DFT results

NbSn₃S₈ (Pm); DFT-LDA; unit cell volume (Z = 1): 253.3 Å³
Cs₂MnNiI₆ (P3̄m1); PET-OMat-S (machine-learned potential); volume of the unit cell (Z = 1): 410.2 Å³; volume per atom: 41.02 Å³
CdHfF₆ (Fm3̄m); r²SCAN+U; conventional cell volume (32 atoms): 600.3 Å³
Hf₂Te₅Se (Pm); BEEF-vdW; cell volume: 239.6 Å³; number of formula units Z: 1; volume per atom: 29.95 Å³
AgMnVO₄ (Pnma); r²SCAN+U; cell volume V: 350.6 Å³; number of atoms in the cell: 28
LaMgAl (Imma); r2SCAN meta-GGA; conventional cell volume: 298.2 Å³; number of atoms in the cell: 12
Hf₄TaSb₄ (I4/m); PET-MAD-S 1.6 (machine-learned potential); unit-cell volume: 441.4 Å³; number of formula units Z: 2
CrMnAl (I4mm); TM; cell volume: 70.13 Å³; number of atoms in the cell: 6
Ba3MgAl8 (P4/mmm); r2SCAN meta-GGA; unit cell volume (Z = 1): 317.6 Å³
Ni₂Al (I4/mmm); r2SCAN meta-GGA; conventional cell volume: 67.53 Å³; number of formula units Z: 2
Sr₂AuP₂ (C2/m); r²SCAN+rVV10; unit cell volume: 485.6 Å³; number of atoms in the cell: 20
normal spinel Mg2SnO4 (Fd-3m); PET-OMat-S (machine-learned potential); unit-cell volume (Z = 8): 652.0 Å³; volume per atom: 11.64 Å³
CdRhNiTl (F4̄3m); GGA-PBEsol; unit cell volume (Z = 4): 254.4 Å³
LaCdSi (I41md); PET-OMAD-S (machine-learned potential); unit cell volume (Z = 4): 289.8 Å³
CuAl₃ (P4/nmm); EAM (force field); unit cell volume: 124.4 Å³; number of atoms in the cell: 8
SrInVO₄ (I4mm); r2SCAN meta-GGA; unit cell volume: 184.1 Å³; number of formula units Z: 2; volume per atom: 13.15 Å³
Rb₃O (P6₃/mcm); r²SCAN+rVV10; unit cell volume (8 atoms): 424.8 Å³
Lu₅Ir₄Ge₁₀ (P4/mbm); r2SCAN meta-GGA; unit cell volume: 702.6 Å³; number of atoms in the cell: 38
orthorhombic OsB2 (Pmmn); SCAN; unit cell volume (Z = 2): 54.18 Å³
pyrochlore Yb₂Ge₂O₇; r2SCAN meta-GGA; unit cell volume (88 atoms): 953.0 Å³; volume per atom: 10.83 Å³
EuTe₂ (P4/nmm); r²SCAN+rVV10; unit cell volume (Z = 2): 185.3 Å³
TaO2F (P42/mmc); PET-MAD-S 1.6 (machine-learned potential); volume of the conventional unit cell (Z = 2): 119.8 Å³
NaSrCd₂F₈ (Pmmm); r2SCAN meta-GGA; unit cell volume (12 atoms): 164.6 Å³
MgCd7C4 (P-43m); HSE06 hybrid DFT; unit-cell volume: 191.9 Å³; number of formula units Z: 1
MgSnN₂ (Cm); GGA-PBEsol; volume of the conventional unit cell (Z = 4): 224.0 Å³
Mg₂Zn₃S₂Te₃ (R3m); PET-OMat-S (machine-learned potential); cell volume V (hexagonal axes): 817.4 Å³; number of formula units Z: 3
Ag₅Cu₂Au (P1); EAM (force field); cell volume V: 255.1 Å³; number of atoms in the cell: 16; volume per atom: 15.95 Å³
B3AsP2 (Cmc21); r²SCAN+rVV10; unit cell volume: 293.8 Å³; number of formula units Z: 4; volume per atom: 12.24 Å³
Zr₂CN (R3̄m); optB86b-vdW; volume of the conventional unit cell (hexagonal axes): 149.6 Å³; number of formula units Z: 3; volume per atom: 12.47 Å³
BaMnGe₂S₆ (C2/c); r2SCAN meta-GGA; cell volume V: 946.0 Å³; number of atoms in the cell: 40; volume per atom: 23.65 Å³
Ba₂₄Sc₂₃SbO₆₀ (Pm); r2SCAN meta-GGA; volume of the unit cell: 1691 Å³; number of formula units Z: 1; volume per atom: 15.66 Å³
BiSbS₃ (Pnma); r²SCAN+rVV10; unit cell volume (Z = 4): 496.2 Å³; volume per atom: 24.81 Å³